Calculated properties

Cl32 Cs15 I16 Na1 Pd8 [Cm, no. 8], (011) surface | r²SCAN | surface energy γ 0.12 J/m2
Ag8 Au4 Bi1 [Pmm2, no. 25] | r²SCAN | per-atom electron population of the occupied Bi(6p) states 3.4 | band center ε_6p − EF of occupied Bi states -3.18 eV
zinc indium telluride (ZnIn2Te4) [P-42m, no. 111], negative charge carriers (e⁻) | r2SCAN with spin–orbit coupling (remark: The undoped crystal's own electrons and holes change the coefficient by 10 μV/K or more up to 10¹⁸ per cm³ at 900 K, and the second set's often at heavier doping and lower temperature too. Those values hang on the gap, and on giving electrons and holes the same relaxation time. r2SCAN usually makes a gap too narrow. HSE06 gives these bands a gap of 1.23 eV) | thermoelectric power (TEP) at 900 K with doping of 1e+18 per cubic centimetre -555 uV/K | thermoelectric power (TEP) at 900 K with doping of 1e+19 per cubic centimetre -373 uV/K | thermoelectric power (TEP) at 900 K with doping of 1e+20 per cubic centimetre -189 uV/K | thermoelectric power (TEP) at 900 K with doping of 1e+21 per cubic centimetre -68 uV/K
Ca4PrO(BO3)3 [Cm] | r²SCAN | n for E ∥ (θ = 27° from z, φ = 180° from x) 1.727 | nb 1.752 | n for E ∥ (θ = 63° from z, φ = 0° from x) 1.760
Fr2PuO2Br4 [P21/c] | r2SCAN+U | energy above the convex hull 89 meV atom⁻¹ | mass density 5.37 g/cc
BaYZn2Ge2 [P-3m1], spin-orbit: if heavy | anisotropic Eliashberg theory in r2SCAN | r2SCAN superconducting critical temperature from the anisotropic Eliashberg equations with any spin–orbit coupling (SOC) correction applied 2.4 K
Cr1 Mn1 S4 [C2/m, no. 12] | r2SCAN with spin–orbit coupling | μ_orb of Cr (spins ∥ b) -0.022 μ_B
CsSnSbBr6 [P312] | PBEsol | formation energy from the elements -1.08 eV atom⁻¹